First-principles data

crystal  symmetry  case  method  remark  unpaired electron number in the q = +1 state  unpaired electron number in the q = 0 state
BaCa2Si3O9  P-1  point defect La(Ba)  r2SCAN with HSE06 band edges  further charges may be stable  0.00  1